crystal  space group  theory  result
Nb$_{3}$ZrS$_{6}$  P6$_{3}$22  r2SCAN  worst-axis ρ$_{0λ}$ 455 ×10⁻¹⁶ Ω m²; transport spin polarization 100 %
C$_{10}$H$_{18}$O$_{4}$Pb  P$\bar{1}$  r2SCAN+rVV10  formation energy -0.43 eV atom⁻¹